First-principles data

## chi-Co3W, isolated In solute atom
r²SCAN results
remark: it replaces W; with a chemical potential of 0.0 eV for the replaced atom
heat of solution from its element: 1.40 eV

## tetragonal Au2V3 [I4/mmm], isolated Al solute atom
r²SCAN results
remark: it replaces V; with a chemical potential of -0.09 eV for the replaced atom
heat of solution from its element: -0.67 eV

## tetragonal NV8 [P4_2/mnm], isolated In solute atom
r²SCAN results
remark: it replaces V; with a chemical potential of -0.03 eV for the replaced atom
heat of solution from its element: 0.68 eV

## monoclinic Ni3Sn4 [C2/m], isolated Hf solute atom
r²SCAN results
remark: it replaces Sn; with a chemical potential of 0.0 eV for the replaced atom
heat of solution from its element: -0.51 eV

## orthorhombic BN2Ti4 [Cmcm], isolated Cu solute atom
r²SCAN results
remark: it replaces B; with a chemical potential of -1.49 eV for the replaced atom
heat of solution from its element: 0.30 eV

## orthorhombic NiPd2Te2 [Ibam], isolated Cu solute atom
r²SCAN results
remark: it replaces Pd; with a chemical potential of -0.42 eV for the replaced atom
heat of solution from its element: 0.45 eV

## C54 titanium digermanide [Fddd], isolated Zn solute atom
r²SCAN results
remark: it replaces Ge; with a chemical potential of 0.0 eV for the replaced atom
heat of solution from its element: 0.37 eV

## rhombohedral B13C2, isolated Si solute atom
r²SCAN results
remark: it replaces B; with a chemical potential of -0.02 eV for the replaced atom
heat of solution from its element: 0.21 eV